Computed values

crystal  space group  method  remark  energy of mixing from Co6HfZr2Si6 and Co6HfTi2Si6 in the Fmmm structure [meV/atom]
Co6HfZrTiSi6  Fmm2  HSE06  doubtful: it includes the strain energy of another functional's geometry  2.147